Within MS2, CsCl-type cobalt monosilicide in #221 is found to have a magnetic moment of 0.94 μB per formula unit.
Within DFT (r2SCAN), Al5As2PSe3 in #25 is found to have a magnetic moment of 0.00 μB per formula unit.
Within r2SCAN+D4, H2SeCl2O4 in #8 is found to have a total spin moment per formula unit of 0.00 μB.
Nb3Rh in Pm-3n was studied in DFT (r2SCAN), where its magnetic moment equals 0.00 μB/formula unit.
Hg2Ni3SbO8 in #96 was studied in r2SCAN+U, where its total magnetic moment equals 0.00 μB/formula unit.
Within r2SCAN+rVV10, ZnSn2SiO5 in P21/c is found to have a magnetic moment per formula unit of 0.00 μB.
In2Se2S in #9 was studied in r2SCAN+rVV10, where its net moment equals 0.00 μB/formula unit.
Within DFT (r2SCAN), zinc metagermanate ilmenite is found to have a total spin moment of 0.00 μB per formula unit.
Zr10Co10Ga10H9 (zirconium cobalt gallium hydride) in #81 was studied in DFT (r2SCAN), where its total magnetic moment per formula unit equals 0.16 μB.
Within r2SCAN+rVV10, NaScTe2 (sodium scandium telluride) in #166 is found to have a total spin moment of 0.00 μB/formula unit.
Within DFT (r2SCAN), LiPd2H4 (lithium palladium hydride) in #63 is found to have a total spin moment per formula unit of 0.00 μB.
Within DFT (r2SCAN), Co3V3S8 in R-3m is found to have a magnetic moment per formula unit of 0.00 μB.
Within WC, the Co-Cu-Bi compound CoCuBi in #216 (remark: another spin order may be lower) is found to have a net magnetisation per formula unit of 1.20 μB.
MgZr4N5 (magnesium zirconium nitride) in #87 was studied in DFT (LDA), where its net magnetic moment equals 0.00 μB/formula unit.
HfWO5 (hafnium tungsten oxide) in #15 was studied in hybrid DFT (HSE06), where its net moment per formula unit equals 0.00 μB.
Within r2SCAN+U, columbite iron(II) niobate (remark: the magnetic order is undecided) is found to have a magnetic moment of 0.00 μB/formula unit.